Computed values

With PET-OMAD-S (machine-learned potential), we obtain for Ta2CN (space group P-6m2) a unit-cell volume (Z = 2) of 87.74 Å³ and a volume per atom of 10.97 Å³.
With r2SCAN+U, we obtain for Ba3Mn2RuO9 (space group C2/m) a unit cell volume of 407.1 Å³ and a number of atoms in the cell of 30.